At the DFT-PBEsol level, rhombohedral Sn4AgCo2 (R-3m, rhombohedral) shows a unit-cell volume (hexagonal axes, Z = 3) of 401.5 Å³.
According to r2SCAN+rVV10, FeGeS2 (P-1) has a unit-cell volume of 256.3 Å³ and a number of formula units Z of 4.